PBEsol gives rhombohedral Al3Ga4Sb7 in R3m, rhombohedral a conventional cell volume (hexagonal axes) of 1210 Å³, a number of atoms in the cell of 42 and a volume per atom of 28.80 Å³.

PET-MAD-S 1.6 (machine-learned potential) predicts that trigonal Al2PAs in P3m1, trigonal has a conventional cell volume of 86.92 Å³, a number of formula units Z of 1 and a volume per atom of 21.73 Å³.

PBEsol predicts that YSnN2 in R-3m has a conventional cell volume (hexagonal axes) of 171.7 Å³, a number of atoms in the cell of 12 and a volume per atom of 14.31 Å³.

PET-OMAD-S (machine-learned potential) gives orthorhombic Ir5Ti in Cmmm, orthorhombic a conventional cell volume (12 atoms) of 168.6 Å³ and a volume per atom of 14.05 Å³.

r2SCAN gives trigonal Zn2Li2Sr3As4 in P-3m1, trigonal a conventional cell volume of 254.4 Å³ and a number of atoms in the cell of 11.

AM05 gives cubic Ir2ScHf in Fm-3m, cubic a conventional cell volume of 266.0 Å³ and a number of formula units Z of 4.

PBEsol predicts that cubic Ni2CdO4 in Fd-3m, cubic has a conventional cell volume (Z = 8) of 600.3 Å³.

PBEsol predicts that monoclinic SnBePAs in Cc, monoclinic has a conventional cell volume (Z = 4) of 330.6 Å³.